With PET-OMat-S (machine-learned potential), we obtain for hexagonal Mo$_{2}$Nb$_{3}$N$_{5}$ (space group P$\bar{6}$m2) a lowest q = 0 optical phonon frequency ν$_{opt}$ (minus sign if imaginary) of 87.94 cm^-1.
Calculations on triclinic Bi$_{2}$N$_{2}$Se$_{3}$ (space group P$\bar{1}$) with r²SCAN+rVV10 yield a number of 4p electrons per selenium atom in filled states of 4.5 and a barycentre of the filled part of the Se 4p band referenced to the valence band edge E$_{v}$ of -2.02 eV.
With r²SCAN+rVV10, we obtain for monoclinic InSBr (space group P2$_{1}$/c) an E$_{form}$ of -0.88 eV/atom.
With r2SCAN meta-GGA, we obtain for cubic Ti$_{6}$RhAu (space group Pm$\bar{3}$) a shortest Ti–Ti distance of 2.50 angstrom, a Ti–Rh nearest-neighbor distance of 2.82 angstrom and a Ti–Au nearest-neighbor distance of 2.83 angstrom.
Calculations on a (010)-oriented surface of orthorhombic MnSiO$_{3}$ (space group Pbcn) (terminated by MnO$_{2}$ over Mn, from the bulk band edges) with r²SCAN+U yield a surface ionization potential (IP) of 6.01 eV.
With r2SCAN meta-GGA, we obtain for TiW3N4 (space group Pm-3m) a D$_{calc}$ of 13.64 g/cc, a cohesive energy per atom of 6.28 eV/atom and a density of states at the Fermi level of 0.58 per eV per atom.
Calculations on trigonal TiZnB (space group P$\bar{3}$m1) with MACE-MPA-0 (machine-learned potential) yield an incompressibility of 121 GPa.
With r2SCAN meta-GGA, we obtain for tetragonal Mg$_{4}$Pt$_{3}$Au (space group P4/mmm) a real part ε$_{1}$ of the complex permittivity for 633 nm light of -14 and an imaginary relative permittivity (2nk) at 633 nm of 17.
Calculations on Sc2Pd8P (space group Immm) with r2SCAN meta-GGA yield a density of electronic states at ε$_{F}$ of 0.35 per eV per atom.
With r²SCAN+rVV10 with HSE06 band edges, we obtain for the cesium chloride (110)/strontium zinc oxide (001) interface an E$_{v}$(CsCl) - E$_{v}$(SrZnO$_{2}$) of -1.59 eV and an E$_{c}$(CsCl) - E$_{c}$(SrZnO$_{2}$) of 1.15 eV.
With r²SCAN+rVV10, we obtain for titanium monoxide (20$\bar{1}$)/strontium titanate (100) (remark: this method failed a lab check: work of separation) an interfacial work of separation of 2.02 J/m2.
Calculations on orthorhombic BaBiO$_{2}$Cl (space group Cmcm) (for T = 600 K) with r2SCAN meta-GGA yield a frequency at 50% cumulative lattice thermal conductivity of 48 cm^-1 and a frequency at 90% cumulative lattice thermal conductivity of 344 cm^-1.
With vdW-DF-cx, we obtain for CsCl-type TmCd (space group Pm$\bar{3}$m) a longitudinal sound velocity of 3.37 km/s, a speed of sound (shear) of 1.78 km/s and a T$_{Debye}$ of 200 K.
With r²SCAN+U, we obtain for triclinic Fe$_{7}$(PO$_{4}$)$_{6}$ (space group P$\bar{1}$) an elastic constant C$_{24}$ of 1.0 GPa, an elastic constant C$_{25}$ of -8.1 GPa, an elastic constant C$_{26}$ of -1.7 GPa, an elastic constant C$_{34}$ of -6.6 GPa, an elastic constant C$_{35}$ of -5.0 GPa and an elastic constant C$_{36}$ of -2.9 GPa.
Calculations on hexagonal YCo$_{3}$Al$_{2}$ (space group P6/mmm) with r2SCAN meta-GGA yield an E$_{form}$ of -0.35 eV/atom.
With DFT (PBEsol), we obtain for monoclinic Ca$_{2}$LaYIn$_{4}$Si$_{4}$ (space group C2/m) an E$_{form}$ of -0.37 eV/atom.
With r²SCAN + SOC, we obtain for monoclinic Sr$_{2}$SnSbP (space group P2$_{1}$/m) (remark: The undoped crystal's own electrons and holes change the coefficient by 10 μV/K or more up to 10¹⁸ per cm³ at 600 K and up to 10¹⁹ at 900 K, and the second set's often at heavier doping and lower temperature too. Those values, of which some even have their sign reversed, hang on the gap, and on giving electrons and holes the same relaxation time. r2SCAN usually makes a gap too narrow. HSE06 gives these bands a gap of 0.83 eV) a Seebeck coefficient S of the undoped material in its most conductive direction at 600 K of -472 μV/K, a Seebeck coefficient S of the undoped material in its most conductive direction at 900 K of -337 μV/K, an intrinsic S at T = 600 K along the principal axis with the second-largest σ of -378 μV/K, an intrinsic S at T = 900 K along the principal axis with the second-largest σ of -250 μV/K, an undoped Seebeck coefficient along the third-best conducting direction at 600 K of -221 μV/K and an undoped Seebeck coefficient along the third-best conducting direction at 900 K of -175 μV/K.
With r2SCAN meta-GGA, we obtain for monoclinic La$_{3}$GaC (space group C2/m) a La–C nearest-neighbor distance of 2.60 angstrom and a shortest Ga–Ga distance of 2.79 angstrom.
With r²SCAN with HSE06 band edges, we obtain for Be$_{B}$ in orthorhombic KCa$_{4}$(BO$_{3}$)$_{3}$ (space group Ama2) (Wyck. 4b, frac. coords. 0.25 0.33 0.82) a ZPL energy for electron capture by the 0 charge state of 5.54 eV, a lattice relaxation energy for electron capture by the 0 charge state of 1.92 eV, a ⟨ħω⟩ (e⁻ capture, initial q = 0) of 57 meV, a lower bound on the Huang–Rhys factor S for electron capture in charge state 0 of 33.6, a classical energy barrier to non-radiative electron capture by the defect in charge state 0 of 1.70 eV and a PL peak position for radiative electron capture by the 0 charge state of 3.62 eV.
With r2SCAN meta-GGA, we obtain for orthorhombic AuInSn (space group Pnma) a DOS at the Fermi level (SOC included) of 0.32 per eV per atom.
Calculations on BaCa2Au9 (space group R-3m) with r2SCAN meta-GGA yield an electric field gradient (EFG) V$_{zz}$ at barium nuclei of 10.7 ×10²¹ V/m², an EFG asymmetry (Ba) of 0.00, an abs(C$_{Q}$) for Ba of 61.2 MHz, a maximum barium nuclear quadrupole resonance (NQR) frequency of 30.6 MHz, an electric field gradient (EFG) V$_{zz}$ at calcium nuclei of -0.14 ×10²¹ V/m² and an EFG asymmetry (Ca) of 0.00.
With r²SCAN with HSE06 band edges, we obtain for Nd substituting for Au in Au2O3 (digold trioxide) (space group Fdd2) a number of unpaired non-4f electrons (q = +1) of 1 and a number of unpaired non-4f electrons (q = 0) of 0.00.
With r2SCAN meta-GGA, we obtain for monoclinic Sr$_{2}$MgIr$_{2}$ (space group C2/c) an electric field gradient (EFG) V$_{zz}$ at strontium nuclei of 7.38 ×10²¹ V/m², an EFG asymmetry (Sr) of 0.63, an abs(C$_{Q}$) for Sr of 54.4 MHz, a maximum strontium nuclear quadrupole resonance (NQR) frequency of 8.77 MHz, an electric field gradient (EFG) V$_{zz}$ at magnesium nuclei of -2.25 ×10²¹ V/m² and an EFG asymmetry (Mg) of 0.51.
With r²SCAN+rVV10, we obtain for Fd-3m ZrMo2(111) on P63/mmc MoS2(0001) a shortest interatomic distance across the interface of 2.44 angstrom and an interfacial dipole of -1.54 eV.
With r²SCAN and r²SCAN+rVV10, we obtain for monoclinic K$_{4}$(CO$_{3}$)$_{2}$·3H$_{2}$O (space group C2/c) a highest polar LO phonon frequency of 3391 cm^-1.
Calculations on a neutral Ge vacancy (site 4 of 5) in SnGe11 (space group C222) (24-atom cell, Sn-rich) with revTPSS (remark: doubtful: it includes the strain energy of another functional's geometry) yield a defect formation energy of 2.04 eV.
Calculations on monoclinic Y$_{4}$Sc$_{3}$Rh$_{2}$ (space group C2/m) with r2SCAN meta-GGA yield a density of electronic states at ε$_{F}$ of 0.85 per eV per atom.
Calculations on orthorhombic GdLuO$_{3}$ (space group Pnma) with r2SCAN meta-GGA yield an antiferromagnetic ordering temperature of 3.9 K, a magnetic transition temperature (MFA) of 5.3 K, a Curie-Weiss temperature θ$_{CW}$ of -4.7 K, a magnon bandwidth of 0.41 meV and a largest spin-wave velocity of 0.15 km/s.
Calculations on tetragonal V$_{3}$W$_{4}$Cr (space group P4/mmm) with r2SCAN meta-GGA yield a plasma frequency of 6.50 eV, an rms band velocity at the Fermi level of 6.71 ×10⁵ m/s, a figure of merit ρ$_{0λ}$ of 8.65 ×10⁻¹⁶ Ω m², a minimum plasma energy ħω_p of 5.66 eV, a maximum plasma frequency of 6.88 eV and a figure of merit ρλ along the optimal transport axis of 7.70 ×10⁻¹⁶ Ω m².
With r²SCAN+rVV10, we obtain for trigonal Lu$_{3}$SCl$_{7}$ (space group P3m1) an electron mass m* in the basal (ab) plane of 0.92 m0 and a c-axis electron effective mass of 3.8 m0.
Calculations on orthorhombic Be$_{3}$SeS$_{2}$ (space group Cmc2$_{1}$) (temperature: 300) with r2SCAN meta-GGA yield a largest principal value of the r2SCAN BTE lattice thermal conductivity tensor at room temperature of 53.31 W/m-K, an isotopically pure average lattice thermal conductivity at room temperature (r2SCAN, BTE) of 54.51 W/m-K, a r2SCAN BTE 4ph share of heat-carrying phonon scattering at room temperature of 3.1 %, a phonon MFP at 50% of cumulative κ$_{L}$ at room temperature from the Boltzmann transport equation with r2SCAN of 322.0 nm, a κ$_{L}$ along a at room temperature (BTE, r2SCAN) of 44.11 W/m-K and a lattice thermal conductivity along the b axis at room temperature (BTE, r2SCAN) of 46.29 W/m-K.
With r2SCAN meta-GGA, we obtain for trigonal NaInSe$_{2}$ (space group P$\bar{3}$m1) a D$_{calc}$ of 5.080 g/cc, an average nearest-neighbor distance of 2.838 angstrom, a lattice constant a of 3.981 angstrom, a unit-cell edge length c of 7.043 angstrom and a mean In-site bond distance (CN = 6) of 2.777 angstrom.